DFT results

Crystal & Space group & Case & Method & Remark & Result \\
\hline
La5Ga2Ge5 & C2/m & - & r2SCAN & - & density of states at the Fermi energy 0.46 per eV per atom \\
tetragonal AgSnSeF & P4/nmm, no. 129 & - & r²SCAN shifted to the HSE06 gap & - & computed energy difference ΔE (absorption onset minus band gap) 0.35 eV; direct absorption edge (α = 10 μm⁻¹) 2.06 eV; direct contribution to the absorption coefficient at 589 nm 17 per μm; maximum theoretical PV efficiency for a 0.5-micrometer-thick absorber (direct absorption only) 18.0 % \\
Sr2Pd3Ga2 & C2/m & - & r2SCAN & - & computed band gap E$_{g}$ 0.00 eV \\
triclinic Ba$_{2}$WN$_{3}$ & P$\bar{1}$, no. 2 & T/K = 300 & r2SCAN & - & cubic anharmonicity of the forces at classical thermal amplitudes as a percentage of the harmonic term 16; percentage share of four-phonon interactions in the scattering of heat-conducting phonons 6; percentage of κ$_{lat}$ carried by phonon coherences 7 \\
SrCaMgGa7 & P-4m2 & 2 + 2 superlattice & PET-OMat-S (machine-learned potential) & - & elastic stiffness constant C$_{44}$ 22.13 GPa; Poisson's ratio ν$_{H}$ in the Hill approximation 0.279; speed of sound (longitudinal, polycrystalline) 4.005 km/s; aggregate shear-wave velocity V$_{S}$ 2.218 km/s; Debye characteristic temperature from elastic data 263.6 K \\
rhombohedral Ba$_{2}$MnB$_{6}$O$_{12}$ & R$\bar{3}$, no. 148 & - & r²SCAN+U shifted to the HSE06 gap & - & refractive index extrapolated to infinite wavelength 1.69; electronic part of the relative permittivity (ε$_{el}$) 2.85; refractive index at a wavelength of 589 nm 1.70; long-wavelength refractive-index anisotropy 0.086; birefringence at 589 nm 0.089; Abbe number 64 \\
tetragonal K$_{2}$HgSnSe$_{4}$ & I$\bar{4}$2m, no. 121 & neutral missing Hg atom, vs. pure elements, 32 atoms/cell & PBEsol & - & formation energy 2.66 eV \\
Ce1 Ge4 Mn2 O12 & P4/nbm & - & HSE06 & - & maximum absolute local magnetic moment on Mn (atomic-sphere integration) 4.23 Bohr magnetons \\
Ti2WPd3Ge3 & Amm2 & - & r2SCAN & - & volume per atom 15.4 Å³ per atom \\
LuBiC3N6 & R3 & +2% biaxial strain in the (0001) plane & PBEsol & - & volume per atom 16.8 Å³ per atom \\
rhombohedral Fe$_{3}$PtNi$_{4}$ & R$\bar{3}$m, no. 166 & neutral missing Ni atom (next to 6 Fe and 6 Ni), 32-atom supercell & HISS & doubtful: the run may have ended in a false, metastable or unconverged electronic or spin state & average DOS within approximately ±0.4 eV of the Fermi level 0.237 states/eV per atom; degree of spin polarisation around E$_{F}$ -23.50 %; net spin magnetization integrated over the cell 52.78 Bohr magnetons; largest atomic spin magnetic moment 3.385 Bohr magnetons \\
PdNiIn & P4/nmm & on the lattice of PdNiGe & SevenNet-l3i5 (machine-learned potential) & - & minimum optical phonon frequency ω$_{min}$ at the Γ point (imaginary modes negative) 27.39 1/cm \\
rhombohedral Co$_{3}$Si$_{2}$ & R$\bar{3}$m, no. 166 & - & optPBE-vdW & - & magnetic moment per atom 0.13 μ_B/atom \\
NdBi2O4I & P4/mmm & - & r2SCAN & - & electron occupation of the 2p subshell per oxygen atom 5.0; O 2p-band center vs. VBM (occupied states) -2.46 eV; electron occupation of the 5p subshell per iodine atom 5.5; I 5p-band center vs. VBM (occupied states) -1.34 eV \\
Pt3Si & Pnma & - & r²SCAN+rVV10+SOC & - & average DOS within approximately ±0.4 eV of the Fermi level 0.302 states/eV per atom \\
tetragonal InPS$_{4}$ & I$\bar{4}$, no. 82 & F atom occupying a S lattice site & r²SCAN with HSE06 band edges & - & ZPL (e⁻ capture at q = 0) 1.80 eV; E$_{rel}$ (e⁻ capture at q = 0) 1.38 eV \\
monoclinic Sc$_{3}$CuPt & P2/m, no. 10 & - & HSE06 & - & average DOS within approximately ±0.2 eV of the Fermi level 0.534 states/eV per atom \\
monoclinic Li$_{2}$MnBr$_{5}$ & Cm, no. 8 & - & r²SCAN+U+rVV10 & - & VB1–VB2 splitting in the spin channel of the VBM 0.01 eV \\
tetragonal Mo$_{3}$Si$_{4}$ & I4/mmm, no. 139 & - & r2SCAN & - & elastic constant C$_{11}$ 381 GPa; elastic constant C$_{12}$ 144 GPa; elastic constant C$_{13}$ 134 GPa; elastic constant C$_{33}$ 467 GPa; elastic constant C$_{44}$ 212 GPa; elastic constant C$_{66}$ 210 GPa \\
tetragonal InO & I4/mmm, no. 139 & - & r²SCAN shifted to the HSE06 gap & - & refractive index extrapolated to infinite wavelength 2.21; electronic part of the relative permittivity (ε$_{el}$) 4.88; refractive index at a wavelength of 589 nm 2.36; long-wavelength refractive-index anisotropy 0.331; birefringence at 589 nm 0.487; direct absorption edge (α = 1 μm⁻¹) 1.66 eV \\
BiOF (001) (P4/nmm)/InGaN$_{2}$ (010) (Pmc2$_{1}$) [wurtzite (10-10)] interface & - & - & r²SCAN+rVV10 with HSE06 band edges & - & band offset VBM(BiOF) − VBM(InGaN$_{2}$) -1.99 eV; band offset CBM(BiOF) − CBM(InGaN$_{2}$) 0.620 eV \\
tetragonal YRh$_{2}$Zn$_{2}$ & P4/mbm, no. 127 & - & r2SCAN & - & distance between nearest zinc atoms 2.44 Å; shortest Rh–Zn bond length 2.59 Å; shortest Y–Zn bond length 2.88 Å \\
orthorhombic MgGa$_{4}$Al$_{3}$ & Pmma, no. 51 & - & r2SCAN & - & average volume of magnesium atoms by Bader partitioning 6.1 Å³; average volume of gallium atoms by Bader partitioning 21.1 Å³; average volume of aluminum atoms by Bader partitioning 15.4 Å³ \\
monoclinic Fe$_{2}$Pd$_{5}$Au$_{2}$ & C2/m, no. 12 & - & r2SCAN & - & bulk modulus 171 GPa \\